DFT results

r2SCAN predicts that Tl2SrNb6Cl18 (R-3, No. 148) has a cell volume V (hexagonal axes, 81 atoms) of 2002 Å³. MACE-MPA-0 (machine-learned potential) predicts that MoTl6 (Fm-3m, No. 225) has a cell volume V (28 atoms) of 789.0 Å³. PBEsol gives Sc3Mn2P3 (P4/nmm) a cell volume V (16 atoms) of 245.0 Å³ and a volume per atom of 15.31 Å³. r2SCAN predicts that Y3NiBSe7 (P63) has a cell volume V (Z = 2) of 528.0 Å³.